Calculations on TiW2O7 [Cmmm] with r2SCAN+U+rVV10 (remark: the magnetic order is undecided) yield a total magnetic moment of 0.00 μB per formula unit.
Calculations on NaLiVO2 [Pm] with PBE yield a total spin moment of 0.00 μB per formula unit.
With PBEsol, we obtain for Co2Au2CuSb [P-6m2] (remark: another spin order may be lower) a net magnetic moment of 1.88 μB per formula unit.
With WC, we obtain for WIr2Co [Amm2] (remark: other calculations of this phase find no net moment) a magnetic moment per formula unit of 0.59 μB.
Calculations on Ca8Fe5Al3O20 [P1] with r2SCAN+U yield a total magnetic moment per formula unit of 0.00 μB.
Calculations on YbCoH3 [Pm-3m] with r²SCAN yield a net moment of 0.00 μB/formula unit.
Calculations on ZrTaCrC [P-6m2] with PBEsol (remark: another spin order may be lower) yield a total spin moment per formula unit of 0.51 μB.
With r2SCAN+U+rVV10, we obtain for MnRuBr5 [C2] a net magnetic moment of 0.00 μB/formula unit.